Sr2InTaO6 in C2/m, In monovacancy by r2SCAN with HSE06 band edges (remark: further charges may be stable) -> transition level above valence band (+2/+1) 1.22 eV, transition level below conduction band (+2/+1) 4.50 eV, transition level above valence band (+1/-3) 1.51 eV, transition level below conduction band (+1/-3) 4.21 eV